r2SCAN with HSE06 band edges run on ZnIn2SnP4 [I-42m], O on P's site finished: (+/-) level relative to the valence band maximum = 0.99 eV, (+/-) level's depth below the conduction band minimum = 0.47 eV
PET-OMat-S (machine-learned potential) run on HfZnMn [I4mm] finished: mean atomic volume = 16.2 Å^3/atom
r2SCAN meta-GGA run on Ag4 P3 Se4 [P-1] finished: formation energy relative to the convex hull = 0.0 meV per atom, E_coh per atom = 3.04 eV per atom, theoretical density = 5.40 g/cm^3
r2SCAN+SOC run on Ga1 S4 Se3 Ta4 Te1 [R3m] finished: mean atomic volume = 22.1 Å^3/atom
r2SCAN+U run on NiTa2O6 [P42/mnm], (110) surface, ending in 2 O over O finished: surface energy = 1.18 J/m²
r2SCAN meta-GGA run on barium manganese arsenide [I4/mmm] finished: paramagnetic Curie–Weiss temperature = -2410 K, maximum spin-wave velocity = 37 km/s
r2SCAN meta-GGA run on KTiTe2 [P-3m1] (remark: the magnetic order is undecided) finished: maximum on-site magnetic moment = 0.93 μ_B, volume magnetization μ0M = 0.10 T
HSE12 run on Ag3AuIn8 [I4122] (remark: doubtful) finished: density of states N(E) averaged over approximately EF ± 0.4 eV = 0.298 states/eV per atom
r2SCAN meta-GGA run on Au1 Cu3 Ga4 Sr2 [P-4m2] finished: L* = 88, CIELAB red-green coordinate a* = -1, b* (CIELAB color) = 6, CIE 1976 a,b chroma = 6
r2SCAN meta-GGA run on Cl6 K3 Tb1 [P21/c] finished: Raman scattering efficiency of the strongest peak above 50 cm⁻¹ = 18.7 10⁻⁹ per cm and steradian, total Raman scattering efficiency above 50 cm⁻¹ (excluding LO modes) = 93.9 10⁻⁹ per cm and steradian, strongest-peak-to-total Raman area ratio A_peak/A_total = 20 %, maximum phonon frequency ω_max at the Gamma point (no NAC) = 267 cm⁻¹
DFT-LDA run on In2 N3 Sc1 [Immm] (remark: doubtful: it includes the strain energy of another functional's geometry) finished: enthalpy of formation = -0.72 eV per atom
HSE06 hybrid DFT run on Se4 Ti5 [I4/m] finished: enthalpy of formation = -1.16 eV per atom
r2SCAN + spin-orbit coupling run on Co2 Ir1 Zr3 [Cmmm] finished: orbital moment μL of Co for spins parallel to the c axis = 0.054 μ_B, mL(Co) with spins along the a direction = 0.055 μ_B
r2SCAN meta-GGA run on Ba2 C2 Ni1 [P-3m1] finished: magnitude of the Ni quadrupole coupling constant = 29.6 MHz, frequency of the uppermost Ni NQR line = 14.8 MHz, electric field gradient Vzz at C = -4.37 ×10²¹ V/m², asymmetry parameter η of the C EFG tensor = 0.00
r2SCAN+rVV10 with HSE06 band edges run on indium tribromide [R-3], point defect In(i) (remark: further charges may be stable) finished: ZPL energy for electron capture by the +2 charge state = 1.96 eV, E_rel (e⁻ capture at q = +2) = 0.80 eV, vertical emission energy for radiative electron capture by the +2 state = 1.17 eV, emission linewidth at 300 K for electron capture by the +2 charge state = 0.48 eV
r2SCAN meta-GGA run on Cu2CdSnTe4 [I-42m], +3% uniaxial strain along [110] finished: mean atomic volume = 30.6 Å^3/atom
r2SCAN meta-GGA run on BaReF8 [P4/nmm] finished: enthalpy of formation = -2.98 eV per atom
r2SCAN meta-GGA run on Hf3Ti2In [Cmmm] finished: enthalpy of formation = -0.10 eV per atom
r2SCAN meta-GGA run on Au1 Cu1 Pd3 [C2/c] finished: distance between the nearest palladium and copper atoms = 2.72 Å, distance between the nearest copper and gold atoms = 2.73 Å, distance between nearest palladium atoms = 2.73 Å
DFT (PBEsol) run on Al2 Ge1 O1 [I-42d] finished: enthalpy of formation = -0.95 eV per atom
Meep, on r2SCAN run on tungsten tetraboride [P63/mmc] finished: 193 nm extinction ratio as a wire-grid polarizer = 32.6 dB, 193 nm transmittance as a wire-grid polarizer = 24 %
r2SCAN meta-GGA run on Bi2 Ga2 Sc5 [Cmce] finished: magnitude of the Bi quadrupole coupling constant = 53.5 MHz, frequency of the uppermost Bi NQR line = 8.55 MHz
r2SCAN meta-GGA run on C2 Cd1 Ti3 [R-3m] finished: enthalpy of formation = -0.75 eV per atom
r2SCAN+rVV10+SOC run on B3 Co6 Ge1 Hf3 Si2 [Fmm2] finished: mean atomic volume = 11.6 Å^3/atom
r2SCAN meta-GGA run on Ba2IrO4 [P4/mmm] finished: ⟨q_Bader⟩(Ba) = 1.60 e, ⟨q_Bader⟩(Ir) = 1.38 e, ⟨q_Bader⟩(O) = -1.15 e
r2SCAN+rVV10 shifted to the HSE06 gap run on Cl8 Na2 Pb1 Pu1 [P2/m] finished: calculated excess of the optical onset over the energy gap = 0.31 eV, direct-transition absorption onset at α = 10 × 10⁴ cm⁻¹ = 4.35 eV, linear absorption coefficient (direct transitions, 589 nm) = 1.4 per μm, theoretical maximum power conversion efficiency of a 0.5 μm thick solar cell from direct absorption = 21.6 %
r2SCAN meta-GGA run on Co2 Nb1 Sc1 [P4/mmm] finished: product of resistivity and electron mean free path along the least favourable axis = 27.3 ×10⁻¹⁶ Ω m², degree of spin polarization of the current = 44 %
r2SCAN + spin-orbit coupling run on Sb2 Sn2 Te5 [P-3m1], conduction-band electrons (remark: The undoped crystal's own electrons and holes change the coefficient by 10 μV/K or more up to 10¹⁸ per cm³ at 300 K, up to 10¹⁹ at 600 K and up to 10²⁰ at 900 K, and the second set's often at heavier doping and lower temperature too. Those values, of which some even have their sign reversed, hang on the gap, and on giving electrons and holes the same relaxation time. r2SCAN usually makes a gap too narrow. HSE06 gives these bands a gap of 0.15 eV) finished: maximum PF/τ at 300 K with a Seebeck coefficient of at least 100 μV/K in magnitude = 3.1 ×10¹⁰ W/(m K² s)
r2SCAN shifted to the HSE06 gap run on Eu1 Li1 O4 Si1 [P21/c] finished: direct-transition absorption onset at α = 1 × 10⁴ cm⁻¹ = 3.64 eV, calculated excess of the optical onset over the energy gap = 0.08 eV, direct-transition absorption onset at α = 10 × 10⁴ cm⁻¹ = 3.71 eV, linear absorption coefficient (direct transitions, 589 nm) = 0.00 per μm, theoretical maximum power conversion efficiency of a 0.5 μm thick solar cell from direct absorption = 0.7 %
r2SCAN meta-GGA run on Ag1 Ga1 O5 Se1 [C2/c] finished: mean atomic volume = 12.3 Å^3/atom
r2SCAN + spin-orbit coupling run on zirconium titanate [I41md] finished: SOC-induced valence-band spin splitting = 0.00 meV, conduction-band spin splitting = 0.00 meV, k-linear conduction-band spin-splitting coefficient = 0.08 eV Å
r2SCAN meta-GGA run on amorphous Fe48Co20B18W14 (remark: a learned potential made the glass) finished: density (d) = 9.953 g/cm^3, average CN = 12.187, mean bond length = 2.507 Å, formation energy = 0.109 eV per atom